DFT results

## CuZnAl (P-3m1)
DFT (r2SCAN) results
volume of the unit cell: 80.64 Å³
number of formula units Z: 2
volume per atom: 13.44 Å³

## TaNbSi2P2 (P4mm)
DFT (r2SCAN) results
volume of the unit cell: 90.78 Å³
number of formula units Z: 1

## Ir3Ni (Pmmm)
DFT (r2SCAN) results
volume of the unit cell (Z = 1): 53.49 Å³
volume per atom: 13.37 Å³

## WMo3 (Fm-3m)
DFT (PBEsol) results
volume of the unit cell: 246.9 Å³
number of formula units Z: 4

## InSbPAs (Pmm2)
DFT (r2SCAN) results
remark: doubtful: it relaxed to a cell whose proportions differ from the given one's by over 8%
volume of the unit cell: 96.47 Å³
number of formula units Z: 1

## TlCoMn3O8 (R-3m)
r2SCAN+rVV10 results
volume of the unit cell (hexagonal axes, Z = 3): 548.0 Å³

## Cu3SbSe4 (I-42m)
AM05 results
volume of the unit cell (16 atoms): 363.8 Å³
volume per atom: 22.74 Å³

## Zr6NbBi (Amm2)
DFT (PBEsol) results
volume of the unit cell: 347.6 Å³
number of formula units Z: 2

## Ag2CaPbBr6 (R3)
PET-OMAD-S (machine-learned potential) results
volume of the unit cell (hexagonal axes): 886.6 Å³
number of formula units Z: 3

## Al5InP2As4 (P3m1)
PET-OMat-S+D3(BJ) (machine-learned potential) results
volume of the unit cell (12 atoms): 272.8 Å³
volume per atom: 22.74 Å³

## YSi2TaO8 (I-4)
DFT (r2SCAN) results
volume of the unit cell (24 atoms): 238.5 Å³

## ZnIn2S2Te2 (P1)
DFT (PBEsol) results
volume of the unit cell: 196.5 Å³
number of formula units Z: 1